[r2SCAN-L] Co2GeSi (R3), antimony at the germanium position (Sb_Ge) (site 2 of 2), sublattice concentration 1/8: calculated energy gap between occupied and unoccupied states = 0.000 eV
[PBE0] Cd6SeTe5 (R3), copper at the cadmium position (Cu_Cd) (site 4 of 4), sublattice concentration 1/12: calculated energy gap between occupied and unoccupied states = 0.000 eV
[r2SCAN-L] HfS2Se2Ti (C2/m), neutral antisite titanium on the hafnium sublattice (Ti_Hf), simulation box of 36 atoms: calculated energy gap between occupied and unoccupied states = 0.154 eV
[HSE03+SOC] As2In7Sb5 (P1), gallium at the indium position (Ga_In) (site 1 of 7), sublattice concentration 1/14: calculated energy gap between occupied and unoccupied states = 0.050 eV
[r2SCAN+rVV10] CuN2P (I-42d), indium at the copper position (In_Cu), x_In = 25%: calculated energy gap between occupied and unoccupied states = 0.507 eV
[hybrid DFT (HSE06)] triclinic CuO4W, niobium at the tungsten position (Nb_W), sublattice concentration 1/4 (remark: not the ground state): calculated energy gap between occupied and unoccupied states = 1.273 eV, net magnetic moment of the simulation cell (spin only) = 3 Bohr magnetons, maximum local spin moment = 0.778 Bohr magnetons
[SG4] AlN3Ti4 (P6_3/mmc), arsenic at the aluminum position (As_Al), x_As = 12.5%: calculated energy gap between occupied and unoccupied states = 0.000 eV